Calculated properties

Compound & Symmetry & Functional & Frequency of the strongest IR mode [cm-1] & Integrated intensity of the strongest infrared absorption band [km/mol] & Total IR intensity [km/mol] & ω$_{LO}$,max [cm-1] \\
\hline
α-quartz-type BPO$_4$ & - & r2SCAN & 1067 & 1750 & 6504 & 1305 \\
MnGe(SO4)3 & R3c & r2SCAN+U and HSE06 & 935 & 2068 & 13134 & 1324 \\
Mn$_2$Ba$_3$O$_8$ & R$\bar{3}$m & PBEsol+U & 747 & 3844 & 8709 & 876 \\
Ca4(CN2)N2 & Pnma & r2SCAN & 2050 & 1947 & 8741 & 2087 \\
Nb$_6$EuCs$_2$Br$_{18}$ & R$\bar{3}$ & PBEsol+U & 211 & 531 & 1837 & 267 \\
alpha-Al$_2$O$_3$ & R$\bar{3}$c & r2SCAN & 570 & 1673 & 4098 & 906 \\
TaNiBiO$_6$ & P4$_2$nm & r2SCAN+U and HSE06 & 344 & 3097 & 10160 & 787 \\
Tl2Nb3Br9 & C2/m & r2SCAN+rVV10 and r2SCAN & 210 & 200 & 1127 & 266 \\
NiGd$_2$BaO$_5$ & Immm & r2SCAN+U and HSE06 & 302 & 1643 & 6659 & 769 \\
Bi$_2$MgCaSr & Cmc2$_1$ & r2SCAN+rVV10 and r2SCAN & 163 & 302 & 1105 & 256 \\
NaBS$_2$ & R$\bar{3}$c & r2SCAN & 889 & 1019 & 1525 & 946 \\